First-principles data

## bismuth trifluoride (Cmcm, No. 63)
r2SCAN+rVV10 results
Bi 6s electron count per atom (filled states): 1.9
bismuth 6s band centre (filled states only, valence band top at zero): -6.91 eV
Bi 6p electron count per atom (filled states): 1.0
bismuth 6p band centre (filled states only, valence band top at zero): -3.62 eV
F 2p electron count per atom (filled states): 5.6
fluorine 2p band centre (filled states only, valence band top at zero): -2.28 eV

## CsSeO2F (P21/m)
r2SCAN+rVV10 results
Cs 5p electron count per atom (filled states): 6.0
cesium 5p band centre (filled states only, valence band top at zero): -5.74 eV
Se 4p electron count per atom (filled states): 2.1
selenium 4p band centre (filled states only, valence band top at zero): -4.38 eV
O 2p electron count per atom (filled states): 4.9
oxygen 2p band centre (filled states only, valence band top at zero): -1.89 eV